Calculated properties

Q: What does SG4 give for a (100) slab of PdCu$_3$ (about 7 Å thick, with Cd for the outermost Cu)?
A: The N(E) within ~0.2 eV of E$_F$ is 0.401 states/eV per atom.

Task: estimate the DFT-r2SCAN result for ordered YTe$_{0.25}$Se$_{0.5}$S$_{0.25}$ in P2/m, monoclinic.
Answer: partial DOS of Y 4d states at E$_F$ per eV and Y atom 0.58, partial DOS of Te 5s states at E$_F$ per eV and Te atom 0.005, partial DOS of Te 5p states at E$_F$ per eV and Te atom 0.058, partial DOS of Se 4p states at E$_F$ per eV and Se atom 0.052 and partial DOS of S 3p states at E$_F$ per eV and S atom 0.037

Q: What does DFT-HSE06 give for SiB2O5 in C2 (temperature: 300)?
A: The highest principal lattice thermal conductivity at 300 K from the Peierls–Boltzmann equation with the HSE06 hybrid functional is 48.05 W/(m·K), the directionally averaged lattice thermal conductivity κ$_L$ of the isotopically pure crystal at 300 K from the HSE06 phonon BTE is 38.31 W/(m·K), the Γ$_{4ph}$/Γ$_{total}$ of heat-carrying modes (300 K, BTE, HSE06) is 6.9 %, the phonon mean free path at 50% cumulative lattice thermal conductivity at 300 K (BTE, HSE06) is 134.5 nm, the 300 K lattice thermal conductivity (LTC) along a from the Peierls–Boltzmann equation using HSE06 is 39.41 W/(m·K) and the κ$_{ph}$,b (300 K, HSE06 BTE) is 26.66 W/(m·K).

Q: What does DFT-HSE06 give for Ca$_2$PaN$_3$ in Immm, orthorhombic?
A: The calculated E$_g$ (direct) is 2.38 eV, the calculated energy gap including spin-orbit interaction is 2.15 eV and the calculated direct band gap with SOC is 2.15 eV.